Calculated properties

Calculations on Mo2NbSb4Ti2 (space group C2/m) with DFT (r2SCAN) yield a volume of the unit cell of 369.4 Å³ and a number of formula units Z of 2. Calculations on NiAs-type vanadium phosphide (space group P63/mmc) with DFT (LDA) yield a volume of the unit cell of 50.66 Å³ and a number of formula units Z of 2. With DFT (r2SCAN), we obtain for rock-salt CoO (space group Fm-3m) a volume of the unit cell of 75.76 Å³ and a number of formula units Z of 4. Calculations on ScO(OH) (space group Pmn21) with optB86b-vdW yield a volume of the unit cell of 75.68 Å³ and a number of atoms in the cell of 8. With DFT-PBEsol, we obtain for RuPt2Au (space group R-3m) a volume of the unit cell (hexagonal axes) of 180.7 Å³ and a number of formula units Z of 3. With DFT-PBEsol, we obtain for AgCsO2 (space group Pmmm) a volume of the unit cell of 75.87 Å³ and a number of formula units Z of 1. Calculations on PoSe3 (space group Cmcm) with optB86b-vdW yield a volume of the unit cell of 449.8 Å³, a number of atoms in the cell of 16 and a volume per atom of 28.11 Å³. Calculations on orthorhombic zinc germanium nitride (space group Pna21) with rev-vdW-DF2 yield a volume of the unit cell (Z = 4) of 184.6 Å³. Calculations on Al3As4In2N (space group Imm2) with hybrid DFT (HSE06) yield a volume of the unit cell (20 atoms) of 436.9 Å³. Calculations on In2PdSe6Si (space group I41/amd) with r2SCAN+rVV10 yield a volume of the unit cell of 1937 Å³ and a number of atoms in the cell of 80. With MACE-MPA-0 (machine-learned potential), we obtain for silicon dioxide (space group Pccn) a volume of the unit cell of 335.5 Å³ and a number of formula units Z of 8. With PBE+rVV10L, we obtain for MoN2Ta (space group Pmm2) a volume of the unit cell (4 atoms) of 42.00 Å³. Calculations on AsBiNi (space group Pmn21) with DFT (r2SCAN) yield a volume of the unit cell (6 atoms) of 119.3 Å³ and a volume per atom of 19.88 Å³. Calculations on O6Pb2TiV (space group I4mm) with r2SCAN+U yield a volume of the unit cell (20 atoms) of 269.8 Å³ and a volume per atom of 13.49 Å³. Calculations on BiLiRb2 (space group Cmcm) with SCAN yield a volume of the unit cell (Z = 4) of 660.7 Å³. With PET-OMAD-S (machine-learned potential), we obtain for BiPdPtSb (space group P3m1) a volume of the unit cell of 85.56 Å³ and a number of atoms in the cell of 4. Calculations on Na2Th2P3F (space group R3m) with DFT (r2SCAN) yield a volume of the unit cell (hexagonal axes, Z = 3) of 600.2 Å³. Calculations on CHf2Sn MAX phase with SevenNet-0 (machine-learned potential) yield a volume of the unit cell of 140.4 Å³, a number of formula units Z of 2 and a volume per atom of 17.55 Å³. Calculations on K2AsF5 (space group I4mm) with DFT (r2SCAN) yield a volume of the unit cell of 269.6 Å³, a number of formula units Z of 2 and a volume per atom of 16.85 Å³. With r2SCAN+rVV10, we obtain for Eu3Pt3Si2P (space group P-62m) a volume of the unit cell of 188.7 Å³, a number of atoms in the cell of 9 and a volume per atom of 20.97 Å³. Calculations on Pb2ZrTiO6 (space group I4mm) with DFT-PBE yield a volume of the unit cell of 279.4 Å³, a number of atoms in the cell of 20 and a volume per atom of 13.97 Å³. Calculations on O7Sc2Sr3 (space group I4/mmm) with hybrid DFT (HSE06) yield a volume of the unit cell (Z = 2) of 347.8 Å³ and a volume per atom of 14.49 Å³. With DFT (r2SCAN), we obtain for La2MgPt2 (space group C2/m) a volume of the unit cell (10 atoms) of 239.4 Å³. With r2SCAN+rVV10, we obtain for OSc3Zr (space group P4/mmm) a volume of the unit cell (Z = 1) of 93.55 Å³. With DFT (r2SCAN), we obtain for LuHf2NbO8 (space group I-4m2) a volume of the unit cell (24 atoms) of 319.0 Å³ and a volume per atom of 13.29 Å³. With DFT (r2SCAN), we obtain for C3TaTiV (space group P3m1) a volume of the unit cell of 60.48 Å³ and a number of atoms in the cell of 6. Calculations on GaGeSb (space group P-3m1) with PET-OMAD-S (machine-learned potential) yield a volume of the unit cell of 160.9 Å³ and a number of atoms in the cell of 6. Calculations on Ti2S2SeTe (space group P3m1) with r2SCAN+rVV10 yield a volume of the unit cell of 132.6 Å³ and a number of formula units Z of 1. Calculations on BeCN2 (space group I-4m2) with DFT (r2SCAN) yield a volume of the unit cell (Z = 2) of 75.76 Å³. With PET-OMat-S (machine-learned potential), we obtain for Cr2PdTe4 (space group C2/m) (remark: not the ground state) a volume of the unit cell of 335.7 Å³ and a number of atoms in the cell of 14. With DFT-PBEsol, we obtain for W4MnCr7Ge2Si2 (space group Fmm2) a volume of the unit cell (64 atoms) of 813.7 Å³. With r2SCAN+rVV10, we obtain for Au5Ta (space group C2/m) a volume of the unit cell of 208.0 Å³ and a number of atoms in the cell of 12.